Simulation summary

Ag2GeTeS2 (Imm2), point defect S_Te, in the growth limit that most favours this defect by r2SCAN+rVV10 with HSE06 band edges => formation energy with Fermi level in mid gap 0.20 eV
TiPdO4 (I4_1md), point defect O_i, μi fixed by the host's decomposition phases by r2SCAN with HSE06 band edges (remark: further charges may be stable) => formation energy with Fermi level in mid gap 2.14 eV
alpha-TeO2 (P4_12_12), point defect V_O, in the growth limit that most favours this defect by r2SCAN with HSE06 band edges (remark: further charges may be stable) => formation energy with Fermi level in mid gap 1.12 eV
AuLiF4 (C2/c), point defect F_i, in the growth limit that most favours this defect by r2SCAN with HSE06 band edges => formation energy with Fermi level in mid gap 1.81 eV
Ga2InAs3 (Cc), point defect H_i, in the growth limit that most favours this defect by r2SCAN+rVV10 with HSE06 band edges => formation energy with Fermi level in mid gap 1.84 eV
MgCaGe (Pnma), point defect Li_Ca, in the growth limit that most favours this defect by r2SCAN with HSE06 band edges => formation energy with Fermi level in mid gap 0.05 eV
BiAsO4 (P21/c), interstitial As, in the growth that favours it most by r2SCAN with HSE06 band edges => formation energy with Fermi level in mid gap 2.17 eV
SiSe2 (P21/c), Si on Se's site, site 4e at 0.49 0.19 0.73, in the growth that favours it most by r2SCAN+rVV10 with HSE06 band edges => formation energy with Fermi level in mid gap 2.22 eV
BaSi6N8 (Imm2), point defect S_N, Wyckoff 4c, x = 0.22, y = 0, z = 0.54, in the chemical potential limit that most favors the defect by r2SCAN with HSE06 band edges => formation energy with Fermi level in mid gap 2.42 eV
ThNBr (P4/nmm), point defect C_N, in the growth limit that most favours this defect by r2SCAN+rVV10 with HSE06 band edges (remark: further charges may be stable) => formation energy with Fermi level in mid gap 1.17 eV